{"compound": "H4 Mg2 Ni1", "space_group": "C2/c, no. 15", "system": "conduction electrons", "method": "HSE06 + SOC", "S at carrier concentration 1e+18 cm⁻³ and T = 300 K [μV K⁻¹]": -557, "S at carrier concentration 1e+19 cm⁻³ and T = 300 K [μV K⁻¹]": -360, "S at carrier concentration 1e+20 cm⁻³ and T = 300 K [μV K⁻¹]": -175, "S at carrier concentration 1e+21 cm⁻³ and T = 300 K [μV K⁻¹]": -47}
{"compound": "As1 Ba2 Sb1 Sn1", "space_group": "P2_1/m, no. 11", "system": "conduction electrons", "method": "HSE06 + SOC", "S at carrier concentration 1e+18 cm⁻³ and T = 300 K [μV K⁻¹]": -336, "S at carrier concentration 1e+19 cm⁻³ and T = 300 K [μV K⁻¹]": -156, "S at carrier concentration 1e+20 cm⁻³ and T = 300 K [μV K⁻¹]": -47}
{"compound": "C2H10Li2N2O8S2", "space_group": "C2/c, no. 15", "system": "mobile holes (h⁺)", "method": "HSE06 + SOC", "remark": "The holes are so heavy that they may hop rather than move in bands, which the calculation assumes", "S at carrier concentration 1e+18 cm⁻³ and T = 300 K [μV K⁻¹]": 820, "S at carrier concentration 1e+19 cm⁻³ and T = 300 K [μV K⁻¹]": 622, "S at carrier concentration 1e+20 cm⁻³ and T = 300 K [μV K⁻¹]": 424, "S at carrier concentration 1e+21 cm⁻³ and T = 300 K [μV K⁻¹]": 230}
{"compound": "LiBaZr2F11", "space_group": "I4/m", "system": "electrons", "method": "r2SCAN + SOC", "remark": "The electrons are so heavy that they may hop rather than move in bands, which the calculation assumes", "S at carrier concentration 1e+18 cm⁻³ and T = 300 K [μV K⁻¹]": -800, "S at carrier concentration 1e+19 cm⁻³ and T = 300 K [μV K⁻¹]": -602, "S at carrier concentration 1e+20 cm⁻³ and T = 300 K [μV K⁻¹]": -402, "S at carrier concentration 1e+21 cm⁻³ and T = 300 K [μV K⁻¹]": -196}
{"compound": "Ca1 Ge1 O5 Zr1", "space_group": "P-1, no. 2", "system": "conduction electrons", "method": "r2SCAN + SOC", "S at carrier concentration 1e+18 cm⁻³ and T = 300 K [μV K⁻¹]": -421, "S at carrier concentration 1e+19 cm⁻³ and T = 300 K [μV K⁻¹]": -229, "S at carrier concentration 1e+20 cm⁻³ and T = 300 K [μV K⁻¹]": -79, "S at carrier concentration 1e+21 cm⁻³ and T = 300 K [μV K⁻¹]": -20}
{"compound": "Cu1 Ho1 Pb1", "space_group": "P6_3mc, no. 186", "system": "conduction electrons", "method": "DFT-HSE06", "S at carrier concentration 1e+18 cm⁻³ and T = 300 K [μV K⁻¹]": -10, "S at carrier concentration 1e+19 cm⁻³ and T = 300 K [μV K⁻¹]": -10, "S at carrier concentration 1e+20 cm⁻³ and T = 300 K [μV K⁻¹]": -10, "S at carrier concentration 1e+21 cm⁻³ and T = 300 K [μV K⁻¹]": -11}
{"compound": "Br3 Cs1 Yb1", "space_group": "Pm-3m, no. 221", "system": "conduction electrons", "method": "r2SCAN + SOC", "remark": "The undoped crystal's own electrons and holes change the coefficient by 10 μV/K or more up to 10¹⁹ per cm³ at 600 K and up to 10¹⁹ at 900 K, and the second set's often at heavier doping and lower temperature too. Those values hang on the gap, and on giving electrons and holes the same relaxation time. r2SCAN usually makes a gap too narrow. HSE06 gives these bands a gap of 2.36 eV", "S at carrier concentration 1e+18 cm⁻³ and T = 300 K [μV K⁻¹]": -346, "S at carrier concentration 1e+19 cm⁻³ and T = 300 K [μV K⁻¹]": -163, "S at carrier concentration 1e+20 cm⁻³ and T = 300 K [μV K⁻¹]": -54, "S at carrier concentration 1e+21 cm⁻³ and T = 300 K [μV K⁻¹]": -45}
{"compound": "Al3 C3 Sc1", "space_group": "P6_3/mmc, no. 194", "system": "mobile holes (h⁺)", "method": "HSE06 + SOC", "S at carrier concentration 1e+18 cm⁻³ and T = 300 K [μV K⁻¹]": 411, "S at carrier concentration 1e+19 cm⁻³ and T = 300 K [μV K⁻¹]": 220, "S at carrier concentration 1e+20 cm⁻³ and T = 300 K [μV K⁻¹]": 74}
{"compound": "Ag2CdGeS4", "space_group": "Pna21", "system": "electrons", "method": "r2SCAN + SOC", "S at carrier concentration 1e+18 cm⁻³ and T = 300 K [μV K⁻¹]": -271, "S at carrier concentration 1e+19 cm⁻³ and T = 300 K [μV K⁻¹]": -106, "S at carrier concentration 1e+20 cm⁻³ and T = 300 K [μV K⁻¹]": -30}
{"compound": "Sr3CaSe4", "space_group": "Cmmm", "system": "electrons", "method": "r2SCAN + SOC", "S at carrier concentration 1e+18 cm⁻³ and T = 300 K [μV K⁻¹]": -493, "S at carrier concentration 1e+19 cm⁻³ and T = 300 K [μV K⁻¹]": -297, "S at carrier concentration 1e+20 cm⁻³ and T = 300 K [μV K⁻¹]": -123, "S at carrier concentration 1e+21 cm⁻³ and T = 300 K [μV K⁻¹]": -31}
{"compound": "Ba3 Ge1 S5", "space_group": "Pnma, no. 62", "system": "mobile holes (h⁺)", "method": "r2SCAN + SOC", "S at carrier concentration 1e+18 cm⁻³ and T = 300 K [μV K⁻¹]": 632, "S at carrier concentration 1e+19 cm⁻³ and T = 300 K [μV K⁻¹]": 435, "S at carrier concentration 1e+20 cm⁻³ and T = 300 K [μV K⁻¹]": 250, "S at carrier concentration 1e+21 cm⁻³ and T = 300 K [μV K⁻¹]": 98}
{"compound": "H6 Na2 O6 Sn1", "space_group": "R-3, no. 148", "system": "mobile holes (h⁺)", "method": "HSE06 + SOC", "remark": "The holes are so heavy that they may hop rather than move in bands, which the calculation assumes", "S at carrier concentration 1e+18 cm⁻³ and T = 300 K [μV K⁻¹]": 799, "S at carrier concentration 1e+19 cm⁻³ and T = 300 K [μV K⁻¹]": 600, "S at carrier concentration 1e+20 cm⁻³ and T = 300 K [μV K⁻¹]": 402, "S at carrier concentration 1e+21 cm⁻³ and T = 300 K [μV K⁻¹]": 200}
{"compound": "Ba2YGeS5", "space_group": "Cmc21", "system": "electrons", "method": "r2SCAN + SOC", "remark": "The undoped crystal's own electrons and holes change the coefficient by 10 μV/K or more up to 10²⁰ per cm³ at 300 K, up to 10²¹ at 600 K and up to 10²¹ at 900 K, and the second set's often at heavier doping and lower temperature too. Those values, of which some even have their sign reversed, hang on the overlap, and on giving electrons and holes the same relaxation time. r2SCAN can close a real gap. HSE06 gives these bands no gap", "S at carrier concentration 1e+18 cm⁻³ and T = 300 K [μV K⁻¹]": 1, "S at carrier concentration 1e+19 cm⁻³ and T = 300 K [μV K⁻¹]": 1, "S at carrier concentration 1e+20 cm⁻³ and T = 300 K [μV K⁻¹]": 1, "S at carrier concentration 1e+21 cm⁻³ and T = 300 K [μV K⁻¹]": 1}
{"compound": "KI", "space_group": "Fm-3m", "system": "holes", "method": "r2SCAN + SOC", "S at carrier concentration 1e+18 cm⁻³ and T = 300 K [μV K⁻¹]": 613, "S at carrier concentration 1e+19 cm⁻³ and T = 300 K [μV K⁻¹]": 415, "S at carrier concentration 1e+20 cm⁻³ and T = 300 K [μV K⁻¹]": 224, "S at carrier concentration 1e+21 cm⁻³ and T = 300 K [μV K⁻¹]": 77}
{"compound": "Ca1 P4 Sr2", "space_group": "Fdd2, no. 43", "system": "conduction electrons", "method": "HSE06 + SOC", "S at carrier concentration 1e+18 cm⁻³ and T = 300 K [μV K⁻¹]": -506, "S at carrier concentration 1e+19 cm⁻³ and T = 300 K [μV K⁻¹]": -314, "S at carrier concentration 1e+20 cm⁻³ and T = 300 K [μV K⁻¹]": -148, "S at carrier concentration 1e+21 cm⁻³ and T = 300 K [μV K⁻¹]": -48}
{"compound": "Zn2GaAsO6", "space_group": "C2/c", "system": "holes", "method": "HSE06 + SOC", "S at carrier concentration 1e+18 cm⁻³ and T = 300 K [μV K⁻¹]": 776, "S at carrier concentration 1e+19 cm⁻³ and T = 300 K [μV K⁻¹]": 578, "S at carrier concentration 1e+20 cm⁻³ and T = 300 K [μV K⁻¹]": 380, "S at carrier concentration 1e+21 cm⁻³ and T = 300 K [μV K⁻¹]": 183}